According to r2SCAN meta-GGA, Sc8Ni2Ru (C2/m) has a CIELAB lightness L* of 74, an a* coordinate in CIELAB color space of 3, a colour coordinate b* of 0.00 and a CIELAB chroma of 3.
According to r2SCAN meta-GGA, MgAu6Zn5 (Cmmm) has a CIELAB lightness L* of 87, an a* coordinate in CIELAB color space of 2, a colour coordinate b* of -5 and a CIELAB chroma of 5.